DFT results

compound	functional	remark	result
amorphous Al72B28 oxide	r²SCAN with HSE06's shift	a learned potential made the glass	computed Tauc gap 6.158 eV; refractive index at 633 nm 1.621
amorphous Si51B34Y15 oxynitride with 51% N	r²SCAN with HSE06's shift	a learned potential made the glass	computed Tauc gap 4.723 eV; refractive index at 633 nm 1.844
non-crystalline SiZrOx (Si:Zr = 76:24)	r²SCAN with HSE06's shift	a learned potential made the glass	computed Tauc gap 5.95 eV; refractive index at 633 nm 1.616
amorphous Ti37Zr37Hf26 oxide	r²SCAN with HSE06's shift	a learned potential made the glass	computed Tauc gap 4.277 eV; refractive index at 633 nm 2.252
non-crystalline Bi0.64Ba0.36O1.32	r²SCAN with HSE06's shift	a learned potential made the glass	computed Tauc gap 2.953 eV; refractive index at 633 nm 2.173
non-crystalline Y0.84Hf0.09Ti0.07O1.58	r²SCAN with HSE06's shift	a learned potential made the glass	computed Tauc gap 4.498 eV; refractive index at 633 nm 2.023
non-crystalline Al0.51Si0.49O1.75	r²SCAN with HSE06's shift	a learned potential made the glass	computed Tauc gap 6.334 eV; refractive index at 633 nm 1.570
non-crystalline Ti0.75Si0.13W0.12O2.12	r²SCAN with HSE06's shift	a learned potential made the glass	computed Tauc gap 4.097 eV; refractive index at 633 nm 2.175
non-crystalline hafnium zirconium oxynitride (Hf0.59Zr0.41O1.286N0.476)	r²SCAN with HSE06's shift	a learned potential made the glass	computed Tauc gap 3.645 eV; refractive index at 633 nm 2.347
non-crystalline Al0.45Mg0.29Hf0.14Si0.12O1.48	r²SCAN with HSE06's shift	a learned potential made the glass	computed Tauc gap 5.846 eV; refractive index at 633 nm 1.718
non-crystalline Se0.82As0.1Ge0.08	r²SCAN with HSE06's shift	a learned potential made the glass; this method failed a lab check: Tauc gap, between like materials	computed Tauc gap 1.631 eV
non-crystalline Hf0.59Si0.15Al0.13La0.13O1.87	r²SCAN with HSE06's shift	a learned potential made the glass	computed Tauc gap 5.77 eV; refractive index at 633 nm 1.940
non-crystalline Ge0.44Se0.33S0.23	r²SCAN with HSE06's shift	a learned potential made the glass; this method failed a lab check: Tauc gap, between like materials	computed Tauc gap 1.27 eV
non-crystalline B0.53Ca0.2Si0.18Al0.09O1.49	r²SCAN with HSE06's shift	a learned potential made the glass	computed Tauc gap 6.912 eV; refractive index at 633 nm 1.574
non-crystalline Al0.8Mg0.14Ta0.06O1.49	r²SCAN with HSE06's shift	a learned potential made the glass	computed Tauc gap 5.28 eV; refractive index at 633 nm 1.714
amorphous Si62Ca26B12 oxynitride with 58% N	r²SCAN with HSE06's shift	a learned potential made the glass	computed Tauc gap 4.916 eV; refractive index at 633 nm 1.839
amorphous Y93Hf7 oxide	r²SCAN with HSE06's shift	a learned potential made the glass	computed Tauc gap 5.266 eV; refractive index at 633 nm 2.004
non-crystalline Si0.29B0.27Al0.25Ge0.19O1.74	r²SCAN with HSE06's shift	a learned potential made the glass	computed Tauc gap 5.288 eV; refractive index at 633 nm 1.561
non-crystalline zirconium hafnium oxide (Hf/(Zr+Hf) = 0.33)	r²SCAN with HSE06's shift	a learned potential made the glass	computed Tauc gap 5.192 eV; refractive index at 633 nm 2.173
non-crystalline Al0.35Si0.27Hf0.23Zr0.15O1.82	r²SCAN with HSE06's shift	a learned potential made the glass	computed Tauc gap 5.707 eV; refractive index at 633 nm 1.806
amorphous Hf-Sc-Si-O-N (cation ratio Hf:Sc:Si = 66:22:12, N/(N+O) = 0.22)	r²SCAN with HSE06's shift	a learned potential made the glass	computed Tauc gap 4.075 eV; refractive index at 633 nm 2.189
non-crystalline Hf0.57W0.3La0.08Ta0.05O2.29	r²SCAN with HSE06's shift	a learned potential made the glass	computed Tauc gap 4.338 eV; refractive index at 633 nm 2.036
non-crystalline Al0.67Mg0.24Si0.09O1.43	r²SCAN with HSE06's shift	a learned potential made the glass	computed Tauc gap 5.371 eV; refractive index at 633 nm 1.649
non-crystalline silicon calcium boron oxynitride (Si0.51Ca0.39B0.1O1.174N0.258)	r²SCAN with HSE06's shift	a learned potential made the glass	computed Tauc gap 5.757 eV; refractive index at 633 nm 1.691
non-crystalline Si0.37As0.33Se0.3	r²SCAN with HSE06's shift	a learned potential made the glass; this method failed a lab check: Tauc gap, between like materials	computed Tauc gap 1.542 eV
non-crystalline Hf0.33Al0.29La0.25Zr0.13O1.73	r²SCAN with HSE06's shift	a learned potential made the glass	computed Tauc gap 5.501 eV; refractive index at 633 nm 1.973
non-crystalline Te0.68Ge0.2Sb0.12	r²SCAN with HSE06's shift	a learned potential made the glass; this method failed a lab check: Tauc gap, between like materials	computed Tauc gap 0.543 eV
non-crystalline lanthanum aluminum hafnium oxynitride (La0.7Al0.23Hf0.07O1.174N0.241)	r²SCAN with HSE06's shift	a learned potential made the glass	computed Tauc gap 3.627 eV; refractive index at 633 nm 2.129
non-crystalline Sb0.52S0.34Ge0.14	r²SCAN with HSE06's shift	a learned potential made the glass; this method failed a lab check: Tauc gap, between like materials	computed Tauc gap 0.291 eV
non-crystalline Sb0.42Se0.36Ge0.22	r²SCAN with HSE06's shift	a learned potential made the glass; this method failed a lab check: Tauc gap, between like materials	computed Tauc gap 0.434 eV
non-crystalline silicon boron oxynitride (Si0.77B0.23O0.754N0.754)	r²SCAN with HSE06's shift	a learned potential made the glass	computed Tauc gap 5.029 eV; refractive index at 633 nm 1.736
non-crystalline Hf0.37Al0.28Y0.26La0.09O1.69	r²SCAN with HSE06's shift	a learned potential made the glass	computed Tauc gap 5.633 eV; refractive index at 633 nm 1.958